bismuth titanium oxide Bi$_{2}$TiO$_{5}$ (space group Cmc2$_{1}$); r²SCAN; unit-cell volume 496.7 Å³; number of formula units Z 4
KVO(PO$_{4}$) (potassium vanadyl phosphate) (space group P4/n); r²SCAN+U; cell volume 245.4 Å³; number of formula units Z 2
intermetallic Ba$_{3}$LaAl$_{8}$ (space group Pmma); r²SCAN; volume of the unit cell 634.1 Å³; number of formula units Z 2
defect chalcopyrite HgIn$_{2}$Te$_{4}$ (space group I$\bar{4}$); HSE06+D3; conventional cell volume (14 atoms) 466.8 Å³
post-perovskite CaPtO$_{3}$; HSEsol; cell volume V (Z = 4) 220.8 Å³
intermetallic Ti$_{4}$Nb$_{4}$Rh (space group I4/mmm); r²SCAN; volume of the conventional unit cell 302.9 Å³; number of atoms in the cell 18
Nb4C3 (space group I4/mmm); GGA-PBEsol; cell volume (Z = 2) 173.3 Å³
LiCuP (space group P4/nmm); r²SCAN; volume of the conventional unit cell 83.88 Å³; number of atoms in the cell 6